| formula | symmetry | method | result |
|---|---|---|---|
| bismuth dioxide | P42/mnm | r2SCAN | N_6s(EF) of Bi in states/(eV·Bi atom) 0.27; N_6p(EF) of Bi in states/(eV·Bi atom) 0.053; N_2p(EF) of O in states/(eV·O atom) 0.33 |
| Ca1 Ga1 Mg1 | Pmmn | r2SCAN | N_3d(EF) of Ca in states/(eV·Ca atom) 0.32; N_4s(EF) of Ga in states/(eV·Ga atom) 0.015; N_4p(EF) of Ga in states/(eV·Ga atom) 0.77 |
| Hf1 Rh2 Si2 | I4/mmm | r2SCAN | N_5d(EF) of Hf in states/(eV·Hf atom) 0.63; N_4d(EF) of Rh in states/(eV·Rh atom) 0.31; N_3p(EF) of Si in states/(eV·Si atom) 0.14 |
| ordered Ni2Sb0.5As0.5 | Imma | r2SCAN | N_3d(EF) of Ni in states/(eV·Ni atom) 0.65; N_5s(EF) of Sb in states/(eV·Sb atom) 0.066; N_5p(EF) of Sb in states/(eV·Sb atom) 0.35; N_4s(EF) of As in states/(eV·As atom) 0.045; N_4p(EF) of As in states/(eV·As atom) 0.37 |
| Ca2 Cu6 La1 | P6/mmm | r2SCAN | N_3d(EF) of Ca in states/(eV·Ca atom) 0.41; N_5d(EF) of La in states/(eV·La atom) 1.31; N_4f(EF) of La in states/(eV·La atom) 0.13; N_3d(EF) of Cu in states/(eV·Cu atom) 0.088 |
| Co1 Ga1 Mg1 Ni1 | F-43m | r2SCAN | N_3d(EF) of Co in states/(eV·Co atom) 0.40; N_3d(EF) of Ni in states/(eV·Ni atom) 0.29; N_4s(EF) of Ga in states/(eV·Ga atom) 0.028; N_4p(EF) of Ga in states/(eV·Ga atom) 0.26 |
| F1 Sb1 Se2 Sr1 | P4/nmm | r²SCAN+rVV10 | N_4d(EF) of Sr in states/(eV·Sr atom) 0.00; N_5s(EF) of Sb in states/(eV·Sb atom) 0.002; N_5p(EF) of Sb in states/(eV·Sb atom) 0.013; N_4p(EF) of Se in states/(eV·Se atom) 0.004; N_2p(EF) of F in states/(eV·F atom) 0.00 |
| Ge6 Nb1 Ta2 | C222 | r2SCAN | N_5d(EF) of Ta in states/(eV·Ta atom) 0.79; N_4d(EF) of Nb in states/(eV·Nb atom) 0.92; N_4s(EF) of Ge in states/(eV·Ge atom) 0.037; N_4p(EF) of Ge in states/(eV·Ge atom) 0.16 |
| Cu1 O4 Rh2 | I41/amd | r2SCAN | N_3d(EF) of Cu in states/(eV·Cu atom) 0.49; N_4d(EF) of Rh in states/(eV·Rh atom) 0.57; N_2p(EF) of O in states/(eV·O atom) 0.16 |
| As4 Rh6 Sr1 | P-6m2 | r2SCAN | N_4d(EF) of Sr in states/(eV·Sr atom) 0.19; N_4d(EF) of Rh in states/(eV·Rh atom) 0.61; N_4s(EF) of As in states/(eV·As atom) 0.025; N_4p(EF) of As in states/(eV·As atom) 0.27 |
| Fe2 Ta1 Ti1 | Fm-3m | r2SCAN | N_3d(EF) of Ti in states/(eV·Ti atom) 0.32; N_5d(EF) of Ta in states/(eV·Ta atom) 0.47; N_3d(EF) of Fe in states/(eV·Fe atom) 0.43 |
| Ge5 Rh3 Sr2 | Ibam | r2SCAN | N_4d(EF) of Sr in states/(eV·Sr atom) 0.30; N_4d(EF) of Rh in states/(eV·Rh atom) 0.55; N_4s(EF) of Ge in states/(eV·Ge atom) 0.037; N_4p(EF) of Ge in states/(eV·Ge atom) 0.32 |